Calculations on Ag2GeS2Te in Cmc21 with HSE06 yield a conventional cell volume (24 atoms) of 611.3 Å³.
With PBEsol, we obtain for Au4Sn in I4/m a cell volume of 181.0 Å³ and a number of formula units Z of 2.
Calculations on Ga3YN4 in P3m1 with PBE yield a unit-cell volume of 107.8 Å³, a number of atoms in the cell of 8 and a volume per atom of 13.47 Å³.
Calculations on CuIn3P2S2 in P-4m2 with r2SCAN yield a volume of the unit cell of 187.7 Å³ and a number of atoms in the cell of 8.
With r2SCAN, we obtain for ordered PdGe0.5Si0.5 in Pmc21 a cell volume V of 123.8 Å³, a number of atoms in the cell of 8 and a volume per atom of 15.48 Å³.
With r²SCAN+rVV10, we obtain for KCaI3 (potassium calcium triiodide) in R-3c a unit cell volume (hexagonal axes, Z = 6) of 1274 Å³.
With PBEsol, we obtain for HfZr2Ti2N5 in Immm a conventional cell volume of 216.1 Å³, a number of atoms in the cell of 20 and a volume per atom of 10.81 Å³.
Calculations on C11H18N8O3 in Pmn21 with r²SCAN+rVV10 yield a conventional cell volume of 722.4 Å³ and a number of formula units Z of 2.
Calculations on D022 tantalum trialuminide with LDA yield a volume of the conventional unit cell of 121.9 Å³, a number of atoms in the cell of 8 and a volume per atom of 15.24 Å³.
Calculations on WO3 (tungstia) in Pm-3m with r2SCAN yield a unit cell volume of 54.84 Å³, a number of atoms in the cell of 4 and a volume per atom of 13.71 Å³.
Calculations on ZnGaAsS in R3m with r²SCAN+rVV10 yield a unit cell volume (hexagonal axes, Z = 3) of 252.4 Å³ and a volume per atom of 21.03 Å³.
With r2SCAN, we obtain for face-centered cubic gold a volume of the conventional unit cell of 70.25 Å³ and a number of atoms in the cell of 4.
Calculations on HfO2 (hafnium(IV) oxide) in Pbcn with r²SCAN+D3(BJ) yield a unit cell volume of 146.0 Å³ and a number of atoms in the cell of 12.
With BLYP, we obtain for LaCuOS (lanthanum copper oxysulfide) in P4/nmm a conventional cell volume (Z = 2) of 145.8 Å³.
Calculations on RbMgBrCl2 in P4/mmm with r²SCAN+rVV10 yield a volume of the unit cell of 131.4 Å³, a number of atoms in the cell of 5 and a volume per atom of 26.28 Å³.
Calculations on KNaMgGeO4 in I-4 with PBEsol yield a cell volume of 224.5 Å³ and a number of atoms in the cell of 16.